Calculated properties

When FeAlO3 [Pna21, #33] is calculated with r2SCAN+U, the isochoric heat capacity (50 K) is 5.5 J/(mol K), the isochoric heat capacity (100 K) is 25.0 J/(mol K), the isochoric heat capacity (200 K) is 63.5 J/(mol K), the isochoric heat capacity (298 K) is 87.0 J/(mol K), the isochoric heat capacity (600 K) is 112.5 J/(mol K) and the isochoric heat capacity (1000 K) is 120.0 J/(mol K).
We ran DFT-r2SCAN on AuSiAs [C2] and found that its isochoric heat capacity (50 K) is 20.4 J/(mol K), its isochoric heat capacity (100 K) is 40.2 J/(mol K), its isochoric heat capacity (200 K) is 60.0 J/(mol K), its isochoric heat capacity (298 K) is 67.2 J/(mol K), its isochoric heat capacity (600 K) is 72.9 J/(mol K) and its isochoric heat capacity (1000 K) is 74.1 J/(mol K).
We ran DFT-r2SCAN on Mn3InC [Pm-3m, #221] and found that its isochoric heat capacity (50 K) is 24.5 J/(mol K), its isochoric heat capacity (100 K) is 63.0 J/(mol K), its isochoric heat capacity (200 K) is 95.0 J/(mol K), its isochoric heat capacity (298 K) is 107.5 J/(mol K), its isochoric heat capacity (600 K) is 119.5 J/(mol K) and its isochoric heat capacity (1000 K) is 123.0 J/(mol K).
When La6MnGe2S14 [P3, #143] is calculated with DFT-r2SCAN, the isochoric heat capacity (50 K) is 150 J/(mol K), the isochoric heat capacity (100 K) is 331 J/(mol K), the isochoric heat capacity (200 K) is 481 J/(mol K), the isochoric heat capacity (298 K) is 527 J/(mol K), the isochoric heat capacity (600 K) is 561 J/(mol K) and the isochoric heat capacity (1000 K) is 568 J/(mol K).
We ran r2SCAN+U on AgFeO4 [P-1] and found that its isochoric heat capacity (50 K) is 21.0 J/(mol K), its isochoric heat capacity (100 K) is 52.2 J/(mol K), its isochoric heat capacity (200 K) is 95.4 J/(mol K), its isochoric heat capacity (298 K) is 117.0 J/(mol K), its isochoric heat capacity (600 K) is 139.2 J/(mol K) and its isochoric heat capacity (1000 K) is 145.8 J/(mol K).
When CdZn4Te5 [P3m1] is calculated with r2SCAN+rVV10, the isochoric heat capacity (50 K) is 110 J/(mol K), the isochoric heat capacity (100 K) is 189 J/(mol K), the isochoric heat capacity (200 K) is 231 J/(mol K), the isochoric heat capacity (298 K) is 241 J/(mol K), the isochoric heat capacity (600 K) is 247 J/(mol K) and the isochoric heat capacity (1000 K) is 249 J/(mol K).
When dicopper tin trisulfide (Cu2SnS3) [Cmc21, #36] is calculated with DFT-r2SCAN, the isochoric heat capacity (50 K) is 45.6 J/(mol K), the isochoric heat capacity (100 K) is 86.4 J/(mol K), the isochoric heat capacity (200 K) is 125.4 J/(mol K), the isochoric heat capacity (298 K) is 137.4 J/(mol K), the isochoric heat capacity (600 K) is 146.4 J/(mol K) and the isochoric heat capacity (1000 K) is 148.2 J/(mol K). As measured, Cu2SnS3 (phase not stated) has a heat capacity of 151 J/(mol K) (300 K).
When Ni2GaSbO6 [R3, #146] is calculated with r2SCAN+U, the isochoric heat capacity (50 K) is 16 J/(mol K), the isochoric heat capacity (100 K) is 63 J/(mol K), the isochoric heat capacity (200 K) is 143 J/(mol K), the isochoric heat capacity (298 K) is 187 J/(mol K), the isochoric heat capacity (600 K) is 230 J/(mol K) and the isochoric heat capacity (1000 K) is 242 J/(mol K).